First-principles data

When MgGa2SiN4 (space group I-42m, no. 121) is calculated with the Bethe-Salpeter equation for an X-ray absorption spectrum (on r2SCAN's bands), the cross-section at the first peak of the N K edge by the Bethe-Salpeter equation is 2.76 Mb.
When Ca4HfN4 (space group P-1, no. 2) (element: N, site: N4) is calculated with the Bethe-Salpeter equation for an X-ray absorption spectrum (on r2SCAN's bands) (remark: at one of N's 4 sites), the cross-section at the first peak of the N K edge by the Bethe-Salpeter equation is 2.18 Mb.